DFT results

Mn$_3$TeO$_8$ (space group Cmc2$_1$, #36) | r2SCAN+U | B/G: 1.87 | longitudinal sound velocity: 6.42 km/s | S-wave velocity V$_S$: 3.59 km/s | average sound velocity: 4.00 km/s | Debye temperature T$_D$: 527 K | amorphous limit of the lattice thermal conductivity: 1.5 W m-1 K-1
silver scandium selenide AgScSe$_2$ (space group P-3m1, #164) | r2SCAN meta-GGA | B/G: 3.12 | longitudinal sound velocity: 4.06 km/s | S-wave velocity V$_S$: 1.93 km/s | average sound velocity: 2.17 km/s | Debye temperature T$_D$: 231 K | amorphous limit of the lattice thermal conductivity: 0.56 W m-1 K-1
Cu$_2$SiTe$_3$ (space group Cc, #9) | r2SCAN+rVV10 | B/G: 2.14 | longitudinal sound velocity: 4.15 km/s | S-wave velocity V$_S$: 2.22 km/s | average sound velocity: 2.48 km/s | Debye temperature T$_D$: 251 K | amorphous limit of the lattice thermal conductivity: 0.55 W m-1 K-1
Sr2NH (space group R-3m) | r2SCAN meta-GGA | B/G: 1.39 | longitudinal sound velocity: 4.63 km/s | S-wave velocity V$_S$: 2.81 km/s | average sound velocity: 3.10 km/s | Debye temperature T$_D$: 341 K | amorphous limit of the lattice thermal conductivity: 0.78 W m-1 K-1
Ba-Au-In compound BaAuIn (space group P-62m, #189) | r2SCAN meta-GGA (remark: metallic, and in good metals electrons carry most of the heat) | B/G: 2.92 | longitudinal sound velocity: 2.55 km/s | S-wave velocity V$_S$: 1.24 km/s | average sound velocity: 1.39 km/s | Debye temperature T$_D$: 134 K | amorphous limit of the lattice thermal conductivity: 0.29 W m-1 K-1
scandium iron cobalt carbide ScFe$_2$CoC (space group P4/mmm, #123) | r2SCAN meta-GGA (remark: metallic, and in good metals electrons carry most of the heat) | B/G: 1.89 | longitudinal sound velocity: 6.10 km/s | S-wave velocity V$_S$: 3.40 km/s | average sound velocity: 3.79 km/s | Debye temperature T$_D$: 496 K | amorphous limit of the lattice thermal conductivity: 1.4 W m-1 K-1
YPt2Zn2 (space group I4/mmm) | r2SCAN meta-GGA (remark: metallic, and in good metals electrons carry most of the heat) | B/G: 4.22 | longitudinal sound velocity: 3.87 km/s | S-wave velocity V$_S$: 1.64 km/s | average sound velocity: 1.86 km/s | Debye temperature T$_D$: 211 K | amorphous limit of the lattice thermal conductivity: 0.58 W m-1 K-1
Sr$_4$SbPO (space group I4mm, #107) | r2SCAN+rVV10 | B/G: 1.52 | longitudinal sound velocity: 4.57 km/s | S-wave velocity V$_S$: 2.70 km/s | average sound velocity: 3.00 km/s | Debye temperature T$_D$: 292 K | amorphous limit of the lattice thermal conductivity: 0.60 W m-1 K-1
SrPbTe2 (space group P4/mmm) | r2SCAN+rVV10 | B/G: 1.78 | longitudinal sound velocity: 3.33 km/s | S-wave velocity V$_S$: 1.89 km/s | average sound velocity: 2.10 km/s | Debye temperature T$_D$: 190 K | amorphous limit of the lattice thermal conductivity: 0.36 W m-1 K-1
magnesium nickel rhodium boride MgNiRh$_2$B (space group P4/mmm, #123) | r2SCAN meta-GGA (remark: metallic, and in good metals electrons carry most of the heat) | B/G: 1.91 | longitudinal sound velocity: 6.32 km/s | S-wave velocity V$_S$: 3.51 km/s | average sound velocity: 3.91 km/s | Debye temperature T$_D$: 498 K | amorphous limit of the lattice thermal conductivity: 1.4 W m-1 K-1
yttrium ruthenium germanide YRuGe (space group I4/mmm, #139) | r2SCAN meta-GGA (remark: metallic, and in good metals electrons carry most of the heat) | B/G: 1.53 | longitudinal sound velocity: 4.89 km/s | S-wave velocity V$_S$: 2.89 km/s | average sound velocity: 3.20 km/s | Debye temperature T$_D$: 352 K | amorphous limit of the lattice thermal conductivity: 0.81 W m-1 K-1
Ni$_5$GeTe$_2$ (space group I4/mmm, #139) | r2SCAN+rVV10 (remark: metallic, and in good metals electrons carry most of the heat) | B/G: 1.38 | longitudinal sound velocity: 3.60 km/s | S-wave velocity V$_S$: 2.18 km/s | average sound velocity: 2.41 km/s | Debye temperature T$_D$: 286 K | amorphous limit of the lattice thermal conductivity: 0.70 W m-1 K-1